NaLiCl2 (Amm2) by PET-OMat-S (machine-learned potential) → volume of the conventional unit cell (8 atoms) 195.6 Å³
RuB (ruthenium monoboride) (I4_1md) by r²SCAN → conventional cell volume 80.96 Å³, number of formula units Z 4, volume per atom 10.12 Å³
CdZn3Te4 (I-42m) by r²SCAN → volume of the unit cell 481.8 Å³, number of atoms in the cell 16, volume per atom 30.11 Å³
(NH4)2CoCl6 (I4/m) by r²SCAN+rVV10 → unit-cell volume (Z = 2) 441.3 Å³
LiLuAl2 (Fm-3m) by r²SCAN → volume of the conventional unit cell (16 atoms) 305.0 Å³, volume per atom 19.06 Å³
CaCuZn (C2/m) by r²SCAN → cell volume V 232.9 Å³, number of formula units Z 4
InAl3As2N2 (C2) by PET-OMAD-S+D3(BJ) (machine-learned potential) → cell volume V 259.9 Å³, number of formula units Z 2
SrLaO2I (Cmcm) by HSE06 → conventional cell volume (Z = 4) 495.4 Å³
Ba4Bi2O9 (P321) by PBE → cell volume V (Z = 1) 277.3 Å³
MgGdAl2 (Pnma) by PBE+U → unit-cell volume (Z = 4) 352.2 Å³
C4H3BrO4 (P-1) by r²SCAN+rVV10 → volume of the unit cell 548.2 Å³, number of formula units Z 4, volume per atom 11.42 Å³
ZrGe2 (zirconium digermanide) (Fddd) by PET-OMAD-S (machine-learned potential) → cell volume V (24 atoms) 423.5 Å³
Ba2La2Nd2Mg3HfTa2O18 (P2_1/c) by r²SCAN → unit-cell volume (Z = 2) 784.2 Å³
Ga2AlP3 (C222_1) by LDA → cell volume V (Z = 4) 475.6 Å³
Rb2LiMnH6 (P-3m1) by PET-OMat-S (machine-learned potential) → volume of the conventional unit cell 151.3 Å³, number of formula units Z 1, volume per atom 15.13 Å³
InBN2 (Cm) by r²SCAN → unit cell volume (16 atoms) 181.6 Å³, volume per atom 11.35 Å³
Fe5B2 (C2/c) by r²SCAN → cell volume V (Z = 4) 273.6 Å³
Ta4Nb3 (C2/m) by PET-OMat-S (machine-learned potential) → unit cell volume (Z = 2) 255.8 Å³, volume per atom 18.27 Å³
MgRuIrAl (F-43m) by r²SCAN+SOC → unit cell volume 223.0 Å³, number of formula units Z 4
ScPtRhIn (F-43m) by r²SCAN → conventional cell volume 270.9 Å³, number of atoms in the cell 16
Ba2YbBiO6 (R-3) by r²SCAN → cell volume V (hexagonal axes) 467.1 Å³, number of formula units Z 3, volume per atom 15.57 Å³
Cr4VN3 (P6_3/mmc) by PET-OMat-S (machine-learned potential) → unit-cell volume (16 atoms) 157.8 Å³
AgCSe3 (R-3c) by PBEsol → unit-cell volume (hexagonal axes) 640.4 Å³, number of formula units Z 6
A15 V3Ge (Pm-3n) by PET-OMat-S (machine-learned potential) → cell volume V (Z = 2) 108.1 Å³, volume per atom 13.51 Å³
PdAgZnIn (F-43m) by PET-OMAD-S (machine-learned potential) → volume of the unit cell 259.8 Å³, number of formula units Z 4
CuMnOSe (Pmmn) by r²SCAN+rVV10 → volume of the unit cell 117.9 Å³, number of atoms in the cell 8, volume per atom 14.74 Å³
MgInBr2Cl (P4/mmm) by HSE06 → conventional cell volume (5 atoms) 140.8 Å³
LaAlO3 (Imma) by PBEsol → cell volume V (20 atoms) 216.6 Å³
Mg4MnSe4Te (I-4) by PET-OMat-S (machine-learned potential) → conventional cell volume 559.4 Å³, number of formula units Z 2, volume per atom 27.97 Å³
InGa4As4Sb (R3m) by LDA → unit-cell volume (hexagonal axes) 732.7 Å³, number of formula units Z 3, volume per atom 24.42 Å³
Rb3DyBi2Te6 (C2/m) by r²SCAN+rVV10 → cell volume V 906.5 Å³, number of atoms in the cell 24
L12 MnPt3 (Pm-3m) by TPSS → unit cell volume 59.44 Å³, number of formula units Z 1